First-principles data

When monoclinic Ga5InTe6 in #8 is calculated with DFT-LDA, the volume of the unit cell (Z = 2) is 722.5 Å³. We ran r2SCAN meta-GGA on rhombohedral Cd3AgCa4 in #166 and found that its unit cell volume (hexagonal axes) is 650.2 Å³, its number of formula units Z is 3 and its volume per atom is 27.09 Å³. When cubic ZnMg3Si2 in #224 is calculated with r2SCAN meta-GGA, the volume of the unit cell is 241.0 Å³, the number of atoms in the cell is 12 and the volume per atom is 20.08 Å³. We ran HSE06 hybrid DFT on MnZn2CoSe4 in P-42m and found that its unit-cell volume is 194.3 Å³ and its number of formula units Z is 1. When tetragonal SiGe in #119 is calculated with DFT (PBEsol), the volume of the conventional unit cell (12 atoms) is 255.8 Å³. We ran r2SCAN+rVV10 on AgIn32As7P24 in Cmm2 and found that its unit-cell volume (Z = 2) is 3342 Å³. We ran HSE06 hybrid DFT on orthorhombic Au5Os in #65 and found that its unit-cell volume (12 atoms) is 202.3 Å³. When triclinic Mo5S16 in #1 is calculated with r2SCAN+rVV10, the unit cell volume (21 atoms) is 462.8 Å³.